DFT results

Crystal  Symmetry  experiment  Functional  Remark  Result
NaSnP  R-3m  -  r²SCAN+rVV10  -  calculated density 4.05 g/cc; energy above the convex hull of competing phases 125 meV/atom; crystal binding energy relative to isolated atoms 2.98 eV per atom
Pd3Pt3GeSi2  P-6  -  DFT (r2SCAN)  -  calculated density 12.99 g/cc; average nearest-neighbor distance 2.476 Å; cell parameter a 6.487 Å; cell length c 3.626 Å; average distance from the Pt site to its 4 nearest neighbors 2.456 Å
Cd₃TeSe₂  Fdd2  -  r²SCAN+rVV10  -  calculated density 5.69 g/cc; energy above the convex hull of competing phases 8 meV/atom; crystal binding energy relative to isolated atoms 2.63 eV per atom
Y₃Au₂  P4/mbm  -  DFT (r2SCAN)  elastically unstable  calculated density 8.68 g/cc
AgAu  R3̄m  -  DFT (r2SCAN)  -  calculated density 14.56 g/cc; energy above the convex hull of competing phases 20 meV/atom; crystal binding energy relative to isolated atoms 3.20 eV per atom; Fermi-level density of states 0.26 per eV per atom
amorphous Si53Mg47 oxide  -  -  a learned potential  -  mass density (ρ) 2.586 g/cc; atomic density 77.568 atoms/nm³; average cation CN 4.363
CdAs  Pbca  density = 6.63 g/cm³ (orthorhombic)  DFT (r2SCAN)  -  calculated density 6.49 g/cc; energy above the convex hull of competing phases 11 meV/atom; crystal binding energy relative to isolated atoms 2.13 eV per atom
amorphous Sn8Te85S7  -  -  r²SCAN+rVV10  a learned potential made the glass  mass density (ρ) 5.70 g/cc
BaCu₄F₁₂  Im3̄m  -  DFT (r2SCAN)  -  calculated density 4.39 g/cc
Os₂Sn₃  Pbcn  -  DFT (r2SCAN)  -  calculated density 12.70 g/cc; energy above the convex hull of competing phases 201 meV/atom; crystal binding energy relative to isolated atoms 5.00 eV per atom
AlAsO₄  P3₁21  density = 3.25 g/cm³  DFT (r2SCAN)  -  calculated density 3.34 g/cc; energy above the convex hull of competing phases -91 meV/atom; crystal binding energy relative to isolated atoms 5.15 eV per atom
Pr₂Sn₂O₇  Fd3̄m  -  r²SCAN+rVV10  -  calculated density 6.96 g/cc; energy above the convex hull of competing phases -127 meV/atom
InAl₄N₂As₃  R3m  -  DFT (PBEsol)  -  calculated density 4.278 g/cc; average nearest-neighbor distance 2.145 Å; cell parameter a 3.725 Å; cell length c 46.09 Å; average distance from the As site to its 4 nearest neighbors 2.403 Å
Fe₂Co  P3̄m1  -  DFT (r2SCAN)  -  calculated density 8.27 g/cc; energy above the convex hull of competing phases 7 meV/atom; crystal binding energy relative to isolated atoms 4.84 eV per atom; Fermi-level density of states 0.39 per eV per atom
MgIn₃  Pm3̄m  -  DFT (r2SCAN)  -  calculated density 6.31 g/cc; energy above the convex hull of competing phases 16 meV/atom; crystal binding energy relative to isolated atoms 2.30 eV per atom; Fermi-level density of states 0.32 per eV per atom
amorphous Al72Zr28 oxynitride with 11% N  -  -  r²SCAN+rVV10  a learned potential made the glass  mass density (ρ) 3.931 g/cc; Young's modulus (Y) 156.436 GPa; mean coordination of the cations 4.962; average bond length d_avg 1.928 Å; per-atom formation energy -3.104 eV per atom